Computed values

Q: What does r2SCAN+U give for monoclinic Ba₂AgNi₃F₁₂ [C2/m, No. 12]?
A: The Curie temperature is 13 K, the mean field temperature is 22 K, the Curie Weiss temperature is -35 K, the magnon bandwidth is 12 meV, the spin wave stiffness is 107 meV Å² and the exchange stiffness is 0.17 pJ/m.

Task: estimate the DFT (r2SCAN) result for trigonal RbCoTc₂O₈ [P3̄, No. 147].
Answer: Curie temperature 119 K, mean field temperature 247 K, Curie Weiss temperature 247 K and magnon bandwidth 96 meV

Task: estimate the DFT (r2SCAN) result for tetragonal Ti₂MnCoRh₂Ga₂ [P4̄m2, No. 115].
Answer: Curie temperature 623 K, mean field temperature 761 K, Curie Weiss temperature -203 K and magnon bandwidth 294 meV

Task: estimate the r2SCAN+U result for rhombohedral CrRuF₆ [R3̄, No. 148].
Answer: Curie temperature 103 K, mean field temperature 134 K, Curie Weiss temperature -46 K, magnon bandwidth 62 meV, spin wave stiffness 191 meV Å² and exchange stiffness 1.6 pJ/m